According to MACE-MPA-0 (machine-learned potential), orthorhombic LiNbO3 in Amm2, No. 38 has a volume of the conventional unit cell (Z = 2) of 131.0 Å³ and a volume per atom of 13.10 Å³.

According to r2SCAN, orthorhombic Na2C2O4 in Fddd, No. 70 has a cell volume V (Z = 8) of 788.5 Å³ and a volume per atom of 12.32 Å³.